First-principles data

- YCoGaTe5 in P4/nmm: r2SCAN+rVV10 theoretical density 6.97 g/cm^3, signed distance to the hull of all other phases (positive above) 277 meV atom⁻¹, cohesion energy 3.55 eV per atom, total DOS at the Fermi energy 0.28 per eV per atom
- monoclinic hafnium dioxide in P2₁/c, S_{O}–Ti_{Hf}: PBE0 charge-state transition level (4+/2+) referenced to the VBM 2.25 eV, charge-state transition level (2+/0) referenced to the VBM 2.40 eV, acceptor ionization energy (0/1−) 4.19 eV, charge-state transition level (1−/2−) referenced to the VBM 5.62 eV
- RhPt2Sn in P4/mmm, +2.4% uniaxial strain along [110]: PET-OMat-S (machine-learned potential) volume per atom 16.4 Å3/atom
- tetragonal Al₂SbP (110) surface in I-42d, Al termination above SbP, from the bulk band edges: DFT-HSE06 valence band maximum below the vacuum level 5.58 eV
- monoclinic hafnium disilicide in C2/c, In_{Si} defect (next to 4 Hf and 4 Si), substitution level 1/20: DFT-HSE06 D(E) averaged from about 0.4 eV below to about 0.4 eV above E_F 0.177 states/eV per atom
- chalcopyrite InGaP₂, n-type carriers: HSE06 + spin-orbit coupling peak τ-scaled power factor σS²/τ at 300 K 23 ×10¹⁰ W/(m K² s), peak τ-scaled power factor σS²/τ at 600 K 72 ×10¹⁰ W/(m K² s), peak τ-scaled power factor σS²/τ at 900 K 130 ×10¹⁰ W/(m K² s)
- δ-gallium: DFT-r2SCAN reflectivity at 450 nm 87 %, reflectivity at 550 nm 88 %, reflectivity at 633 nm 88 %, reflectivity at 650 nm 88 %
- Zr2VTe4 in C2/m: r2SCAN+rVV10 single-crystal elastic constant C11 117 GPa, single-crystal elastic constant C12 29.0 GPa, single-crystal elastic constant C13 29.4 GPa, single-crystal elastic constant C22 102 GPa, single-crystal elastic constant C23 40.0 GPa, single-crystal elastic constant C33 102 GPa
- orthorhombic MoFe₆Al₅ in Immm: DFT-r2SCAN free-carrier plasma frequency 2.08 eV, rms electron group velocity at E_F 1.95 ×10⁵ m/s, interconnect figure of merit ρλ 24.0 ×10⁻¹⁶ Ω m², lowest free-carrier plasma energy 1.87 eV, Drude plasma energy (maximum over directions) 2.43 eV, ρλ along the most favorable axis 17.3 ×10⁻¹⁶ Ω m²
- orthorhombic ZnMnInS₄ in Imma: DFT-r2SCAN zinc phonon band centre 136 cm^-1, manganese phonon band centre 180 cm^-1, indium phonon band centre 119 cm^-1, sulfur phonon band centre 236 cm^-1
- cubic sodium bismuthide: r2SCAN+rVV10 energy above hull (E_hull) 10 meV atom⁻¹, cohesion energy 1.97 eV per atom, theoretical density 4.27 g/cm^3, formation energy per atom including spin-orbit coupling -0.472 eV per atom; vs measured: Na3Bi (P63/mmc): formation enthalpy -191 kJ/mol; Na3Bi (hexagonal, P63/mmc): density 3.7 g/cm³ (calculated density)
- Hf2Au2Zn15 in R-3m: DFT-r2SCAN wavelength of the reflectance dip 560 nm, reflectance at the local minimum of the reflection spectrum 52 %